Compound, Space group, Functional, Remark, Result
lanthanum calcium borate, C2, r²SCAN, signs depend on the cell's orientation, piezoelectric stress coefficient e14 0.23 C/m²; piezoelectric stress coefficient e16 -0.10 C/m²; piezoelectric stress coefficient e21 -0.23 C/m²; piezoelectric stress coefficient e22 -0.30 C/m²; piezoelectric stress coefficient e23 -0.19 C/m²; piezoelectric stress coefficient e25 0.08 C/m²
CaAl₂Sb₂O₇, R32, r²SCAN, signs depend on the cell's orientation, piezoelectric stress coefficient e11 -0.08 C/m²; piezoelectric stress coefficient e14 -0.09 C/m²
Mg₂ZnTe₃, Cc, r2SCAN+rVV10 and r2SCAN, signs depend on the cell's orientation, piezoelectric stress coefficient e31 0.05 C/m²; piezoelectric stress coefficient e32 0.05 C/m²; piezoelectric stress coefficient e33 -0.11 C/m²; piezoelectric stress coefficient e35 0.00 C/m²
yttrium molybdate, P-42₁m, r²SCAN, signs depend on the cell's orientation, piezoelectric stress coefficient e14 0.16 C/m²; piezoelectric stress coefficient e36 0.01 C/m²
Sr₄LaO(BO₃)₃, Cm, r²SCAN, signs depend on the cell's orientation, piezoelectric stress coefficient e11 0.04 C/m²; piezoelectric stress coefficient e12 0.31 C/m²; piezoelectric stress coefficient e13 -0.17 C/m²; piezoelectric stress coefficient e15 0.24 C/m²; piezoelectric stress coefficient e24 0.27 C/m²; piezoelectric stress coefficient e26 0.42 C/m²
MgInAlS4, I-4, r²SCAN, signs depend on the cell's orientation, piezoelectric stress coefficient e14 0.25 C/m²; piezoelectric stress coefficient e15 0.01 C/m²; piezoelectric stress coefficient e31 0.01 C/m²; piezoelectric stress coefficient e36 0.29 C/m²
CuV₅O₁₂, C2, PBEsol+U, signs depend on the cell's orientation, piezoelectric stress coefficient e14 -0.03 C/m²; piezoelectric stress coefficient e16 0.13 C/m²; piezoelectric stress coefficient e21 0.32 C/m²; piezoelectric stress coefficient e22 -0.07 C/m²; piezoelectric stress coefficient e23 0.14 C/m²; piezoelectric stress coefficient e25 -0.04 C/m²